crystal	space group	functional	result
NiFe3Y2	#166	r2SCAN	site moments (Y) -0.43 μB; site moments (Fe) 2.67 μB; site moments (Ni) 0.59 μB
TiLuSi	#129	r2SCAN	site moments (Lu) -0.11 μB; site moments (Ti) 0.65 μB
Li3Cd2PtO6	C2/m	r2SCAN	site moments (Pt) 0.31 μB
EuPt4Ag	F-43m	r2SCAN	site moments (Eu) 6.64 μB; site moments (Ag) 0.03 μB